Calculated properties

At the r2SCAN level, Ca6ZrO8 in Fm-3m shows a dimensionless Fröhlich coupling strength for electrons of 2.64, a stabilisation energy of the electron polaron of 195 meV, an effective mass of the electron polaron of 1.4 m_0, a hole polaron coupling constant (Froehlich alpha) of 5.84 and a ⟨ħω_LO⟩ of 71 meV. According to r2SCAN, takedaite (calcium orthoborate) has a dimensionless Fröhlich coupling strength for electrons of 2.60, a stabilisation energy of the electron polaron of 170 meV, an effective mass of the electron polaron of 0.93 m_0, a hole polaron coupling constant (Froehlich alpha) of 5.43, a hole-polaron binding energy Eb of 352 meV and a ⟨ħω_LO⟩ of 62 meV. At the r2SCAN level, Li5NbO5 in C2/c shows a dimensionless Fröhlich coupling strength for electrons of 2.85, a stabilisation energy of the electron polaron of 241 meV, an effective mass of the electron polaron of 1.8 m_0 and a ⟨ħω_LO⟩ of 81 meV. At the r2SCAN level, BaLaMnN4 in P21/m shows a dimensionless Fröhlich coupling strength for electrons of 3.69, a stabilisation energy of the electron polaron of 137 meV, a hole polaron coupling constant (Froehlich alpha) of 4.52, a hole-polaron binding energy Eb of 171 meV and a ⟨ħω_LO⟩ of 34 meV. At the r2SCAN level, scotlandite (lead sulfite) shows a dimensionless Fröhlich coupling strength for electrons of 3.74, a stabilisation energy of the electron polaron of 142 meV, an effective mass of the electron polaron of 1.9 m_0, a hole polaron coupling constant (Froehlich alpha) of 6.74 and a ⟨ħω_LO⟩ of 36 meV. At the r2SCAN+rVV10 and r2SCAN level, SnGe4Te4Se in R3m shows a dimensionless Fröhlich coupling strength for electrons of 0.257, a stabilisation energy of the electron polaron of 4.8 meV, a hole polaron coupling constant (Froehlich alpha) of 0.203, a hole-polaron binding energy Eb of 3.8 meV, an effective mass of the hole polaron of 0.17 m_0 and a ⟨ħω_LO⟩ of 19 meV. According to r2SCAN+rVV10 and r2SCAN, ZrSiTe4 in Cmc21 has a dimensionless Fröhlich coupling strength for electrons of 0.223, a stabilisation energy of the electron polaron of 4.3 meV, an effective mass of the electron polaron of 0.39 m_0, a hole polaron coupling constant (Froehlich alpha) of 0.269, a hole-polaron binding energy Eb of 5.3 meV and an effective mass of the hole polaron of 0.52 m_0. At the r2SCAN level, Ca6GaN5 in P63/mcm shows a dimensionless Fröhlich coupling strength for electrons of 1.24, a stabilisation energy of the electron polaron of 70 meV, an effective mass of the electron polaron of 0.48 m_0 and a ⟨ħω_LO⟩ of 56 meV.